| compound | symmetry | system | theory | cleavage energy per unit area [meV/Å²] | half the trace of the surface stress tensor (tensile positive) [N/m] |
|---|---|---|---|---|---|
| monoclinic Hf2TiS6 | No. 12 | (20-1) face, terminated by 3 S, with Hf2Ti beneath | r2SCAN+rVV10 | 20.4 | 0.0 |